Q: What does r2SCAN+D4 give for LuHgSeBr (space group Cmcm)?
A: The total magnetic moment is 0.00 μB per formula unit.

Task: estimate the r2SCAN+rVV10 result for Zn4Te3Se (space group P-43m).
Answer: total spin moment 0.00 μB/formula unit

Q: What does PBEsol+SOC give for CeCoAs2 (space group P4/nmm) (remark: another spin order may be lower)?
A: The net moment per formula unit is 0.53 μB.

Task: estimate the r2SCAN result for cubic lutetium digermanate.
Answer: total magnetic moment per formula unit 0.00 Bohr magnetons

Task: estimate the PBE0 result for Li2BeOF2 (space group Cmc21).
Answer: magnetic moment per formula unit 0.00 μB

Q: What does r2SCAN+rVV10 give for Hf2ON2 (space group Pbcn)?
A: The total magnetic moment per formula unit is 0.00 μB.

Task: estimate the r2SCAN+rVV10 result for Pb3Mg3HfO6(SO4)2 (space group P321).
Answer: magnetic moment per formula unit 0.00 μB

Task: estimate the HLE17 result for Mn2Co3Zn (space group P-3m1) (remark: another spin order may be lower).
Answer: magnetic moment 11.36 μB/formula unit

Q: What does r2SCAN give for Cs3Ba2Pa3O11 (space group P4/mmm)?
A: The total magnetic moment is 0.00 μB per formula unit.

Task: estimate the r2SCAN result for LaPO4 (lanthanum(III) phosphate) (space group P213).
Answer: magnetic moment 0.00 μB/formula unit

Task: estimate the BLYP result for ilmenite FeTiO3 (space group R-3).
Answer: magnetic moment 4.0 μB per formula unit

Q: What does PBE give for TiV2NbO8 (space group Immm) (remark: another spin order may be lower)?
A: The net magnetic moment is 2.98 μB/formula unit.